Calculated properties

crystal, symmetry, case, theory, remark, result
Cu₂Pd₃W, P4/mmm, -, GGA-PBEsol, -, bulk resistivity at room temperature 13.3 μΩ-cm
RuMoWV(110), F4̄3m, 10.8 Å film, r²SCAN, -, surface energy per unit area 2.90 J/m2
ferroelectric orthorhombic ZrO₂, -, "O-site F, site 4a at 0.13 0.43 0.36", HSE, further charges may be stable, charge-state transition level (+/0) referenced to the VBM 5.14 eV; charge-state transition level (+/0) under the CBM 0.36 eV
MgCuNaSiS₄(230), Pc, -, r²SCAN, perhaps lowered by a distortion, surface energy per unit area 0.43 J/m2
AlGa₅Mn₆, Cmmm, -, r²SCAN, -, Mn 3d orbital occupancy per atom 5.7; Mn 3d-band center vs. EF (occupied states) -2.52 eV; Ga 4s orbital occupancy per atom 1.1; Ga 4s-band center vs. EF (occupied states) -7.23 eV; Ga 4p orbital occupancy per atom 2.6; Ga 4p-band center vs. EF (occupied states) -3.81 eV
Sc3AsS2, P-3m1, -, r²SCAN, -, partial DOS of Sc 3d states at EF per eV and Sc atom 0.77; partial DOS of As 4s states at EF per eV and As atom 0.004; partial DOS of As 4p states at EF per eV and As atom 0.075; partial DOS of S 3p states at EF per eV and S atom 0.062
Sn₃Rh₄YSr₂, P4̄m2, -, r²SCAN, -, D(EF) 0.48 per eV per atom
AgHgSBr, Pmma, holes, r2SCAN+SOC, -, absolute Seebeck coefficient S(T = 300 K) at doping level N = 1e+18 cm⁻³ 695 μV K⁻¹; absolute Seebeck coefficient S(T = 300 K) at doping level N = 1e+19 cm⁻³ 497 μV K⁻¹; absolute Seebeck coefficient S(T = 300 K) at doping level N = 1e+20 cm⁻³ 302 μV K⁻¹; absolute Seebeck coefficient S(T = 300 K) at doping level N = 1e+21 cm⁻³ 126 μV K⁻¹
PuSBr, Pmmn, -, r2SCAN+rVV10, -, E_f -2.01 eV atom⁻¹
Pb₄Ir₃, R3̄m, -, DFT-LDA, -, electronic density of states near the Fermi level (within about 0.2 eV) 0.543 states/eV per atom
ScLaN₂, R3m, on the lattice of YScN2, r²SCAN, -, electronic density of states near the Fermi level (within about 0.4 eV) 0.160 states/eV per atom
"Ru2Si on Si(001), with segregated La", -, -, r2SCAN with HSE06 band edges, this method failed its lab check, n-SBH 0.16 eV; p-SBH 0.96 eV
SrTeO₄, Pbcn, -, HSE, -, calculated band gap 4.41 eV
InNiCuF₆, P3̄1c, at 300 K, r2SCAN+U, -, frequency ω at which the normalized cumulative κL reaches 50% 50 cm^-1; frequency ω at which the normalized cumulative κL reaches 90% 196 cm^-1
MgNiCo5O12, P1, -, r2SCAN+U+rVV10, -, electron effective mass at 20° from the b axis 8.4 mₑ; electron mass 11° off the [11̄0] direction 16 mₑ
Mn₂Ca₃O₇, Cmcm, -, r2SCAN+U shifted to the HSE06 gap, -, refractive index at 589 nm for light polarized along a 2.46; refractive index along the b axis at 589 nm 2.56; real part of the refractive index for E ∥ c at 589 nm 2.51